First-principles data

Calculations on orthorhombic GaScNiO4 [Imma, No. 74] with r²SCAN+U yield an electrons per atom (filled shells, Ga 4p) of 0.7, a band centre from the valence band top (filled shells, Ga 4p) of -4.18 eV, an electrons per atom (filled shells, O 2p) of 5.0 and a band centre from the valence band top (filled shells, O 2p) of -3.00 eV.

With DFT-r2SCAN, we obtain for trigonal cesium gadolinium sulfate (CsGd(SO4)2) [P-3, No. 147] an electrons per atom (filled shells, S 3p) of 1.2, a band centre from the valence band top (filled shells, S 3p) of -5.83 eV, an electrons per atom (filled shells, O 2p) of 4.9 and a band centre from the valence band top (filled shells, O 2p) of -2.49 eV.

With DFT-r2SCAN, we obtain for cubic sodium antimonate [Fd-3m, No. 227] an electrons per atom (filled shells, Sb 5s) of 0.7, a band centre from the valence band top (filled shells, Sb 5s) of -7.98 eV, an electrons per atom (filled shells, Sb 5p) of 1.1, a band centre from the valence band top (filled shells, Sb 5p) of -4.51 eV, an electrons per atom (filled shells, O 2p) of 5.1 and a band centre from the valence band top (filled shells, O 2p) of -2.15 eV.

Calculations on C16H14N4O4 [P-1] with r²SCAN+rVV10 yield an electrons per atom (filled shells, N 2p) of 3.1 and a band centre from the valence band top (filled shells, N 2p) of -5.53 eV.

Calculations on monoclinic ZnBa8Ge2 [C2/m, No. 12] with DFT-r2SCAN yield an electrons per atom (filled shells, Ba 5p) of 6.0, a band centre from the Fermi level (filled shells, Ba 5p) of -14.55 eV, an electrons per atom (filled shells, Zn 3d) of 10, a band centre from the Fermi level (filled shells, Zn 3d) of -7.07 eV, an electrons per atom (filled shells, Ge 4s) of 1.8 and a band centre from the Fermi level (filled shells, Ge 4s) of -7.58 eV.

Calculations on MgPtAl [Pnma] with DFT-r2SCAN yield an electrons per atom (filled shells, Pt 5d) of 9.2, a band centre from the Fermi level (filled shells, Pt 5d) of -3.99 eV, an electrons per atom (filled shells, Al 3p) of 2.5 and a band centre from the Fermi level (filled shells, Al 3p) of -3.82 eV.

Calculations on LaNi4B [P6/mmm] with DFT-r2SCAN yield an electrons per atom (filled shells, La 5d) of 2.4, a band centre from the Fermi level (filled shells, La 5d) of -3.16 eV, an electrons per atom (filled shells, La 4f) of 0.3, a band centre from the Fermi level (filled shells, La 4f) of -2.15 eV, an electrons per atom (filled shells, Ni 3d) of 8.8 and a band centre from the Fermi level (filled shells, Ni 3d) of -2.11 eV.

Calculations on monoclinic ScPaSr2As4 [P2/m, No. 10] with r²SCAN+rVV10 yield an electrons per atom (filled shells, As 4p) of 4.1 and a band centre from the valence band top (filled shells, As 4p) of -1.67 eV.

With r²SCAN+rVV10, we obtain for triclinic C6H6AgN3O5 [P-1, No. 2] an electrons per atom (filled shells, N 2p) of 2.9, a band centre from the valence band top (filled shells, N 2p) of -6.85 eV, an electrons per atom (filled shells, H 1s) of 0.5 and a band centre from the valence band top (filled shells, H 1s) of -7.14 eV.

Calculations on monoclinic PaBa2TlO6 [C2/m, No. 12] with DFT-r2SCAN yield an electrons per atom (filled shells, Tl 6s) of 0.8, a band centre from the valence band top (filled shells, Tl 6s) of -5.47 eV, an electrons per atom (filled shells, Tl 6p) of 0.8, a band centre from the valence band top (filled shells, Tl 6p) of -3.07 eV, an electrons per atom (filled shells, Ba 5p) of 5.9 and a band centre from the valence band top (filled shells, Ba 5p) of -11.19 eV.

With DFT-r2SCAN, we obtain for monoclinic CoMnP6 [C2/m, No. 12] an electrons per atom (filled shells, Mn 3d) of 5.8, a band centre from the Fermi level (filled shells, Mn 3d) of -2.76 eV, an electrons per atom (filled shells, Co 3d) of 7.9, a band centre from the Fermi level (filled shells, Co 3d) of -2.53 eV, an electrons per atom (filled shells, P 3p) of 3.4 and a band centre from the Fermi level (filled shells, P 3p) of -4.41 eV.

Calculations on Co2HTeO6 [P1] with r²SCAN+U yield an electrons per atom (filled shells, Co 3d) of 7.1, a band centre from the valence band top (filled shells, Co 3d) of -2.31 eV, an electrons per atom (filled shells, H 1s) of 0.3, a band centre from the valence band top (filled shells, H 1s) of -7.12 eV, an electrons per atom (filled shells, Te 5s) of 0.7 and a band centre from the valence band top (filled shells, Te 5s) of -9.98 eV.

With DFT-r2SCAN, we obtain for trigonal Al6PdSc2 [P-3m1, No. 164] an electrons per atom (filled shells, Sc 3d) of 1.9, a band centre from the Fermi level (filled shells, Sc 3d) of -1.54 eV, an electrons per atom (filled shells, Pd 4d) of 9.3, a band centre from the Fermi level (filled shells, Pd 4d) of -4.23 eV, an electrons per atom (filled shells, Al 3p) of 2.3 and a band centre from the Fermi level (filled shells, Al 3p) of -3.43 eV.

Calculations on rhombohedral GaScRb2Br6 [R-3, No. 148] with r²SCAN+rVV10 yield an electrons per atom (filled shells, Rb 4p) of 6.0, a band centre from the valence band top (filled shells, Rb 4p) of -10.22 eV, an electrons per atom (filled shells, Sc 3d) of 1.6, an electrons per atom (filled shells, Ga 4s) of 1.9, a band centre from the valence band top (filled shells, Ga 4s) of -2.87 eV and an electrons per atom (filled shells, Ga 4p) of 1.0.

With DFT-r2SCAN, we obtain for tetragonal GaSr2Ba [I4/mmm, No. 139] an electrons per atom (filled shells, Ba 5p) of 6.0, a band centre from the Fermi level (filled shells, Ba 5p) of -14.14 eV, an electrons per atom (filled shells, Ga 4s) of 1.8, a band centre from the Fermi level (filled shells, Ga 4s) of -5.67 eV, an electrons per atom (filled shells, Ga 4p) of 3.0 and a band centre from the Fermi level (filled shells, Ga 4p) of -1.05 eV.

Calculations on monoclinic InCuY4 [C2/c, No. 15] with DFT-r2SCAN yield an electrons per atom (filled shells, Y 4d) of 2.0, a band centre from the Fermi level (filled shells, Y 4d) of -1.35 eV, an electrons per atom (filled shells, Cu 3d) of 9.6, a band centre from the Fermi level (filled shells, Cu 3d) of -3.46 eV, an electrons per atom (filled shells, In 5s) of 1.2 and a band centre from the Fermi level (filled shells, In 5s) of -5.72 eV.